First-principles data

compound, space group, system, theory, binding energy of an extra hydrogen atom to the host lattice [eV], lattice volume expansion due to a single hydrogen interstitial [Å³], ΔM_tot of the cell on adding one H atom [μB]
NiP2, Pbca, interstitial H, r2SCAN meta-GGA, -1.02, 5.9, 0.00
ScHf3N4, "Pm-3m, no. 221", interstitial H atom, r2SCAN meta-GGA, -1.53, 3.3, 0.00
Mg3PuN4, P2/c, interstitial H, r2SCAN meta-GGA, 0.10, 5.6, 1